At the BEEF-vdW level, BeZn<sub>2</sub>S<sub>2</sub>Te in Imm2 shows a volume of the unit cell (12 atoms) of 255.2 Å³ and a volume per atom of 21.27 Å³.

At the PBE+U level, Eu<sub>2</sub>Mn<sub>5</sub>B<sub>4</sub> in Fmmm shows a conventional cell volume (Z = 4) of 583.0 Å³ and a volume per atom of 13.25 Å³.

At the optB88-vdW level, TiSnTaS6 in P3m1 shows a conventional cell volume (9 atoms) of 188.0 Å³.

According to GGA-PBEsol, NiSn<sub>3</sub>P<sub>4</sub> in I-42m has a conventional cell volume (Z = 2) of 362.1 Å³ and a volume per atom of 22.63 Å³.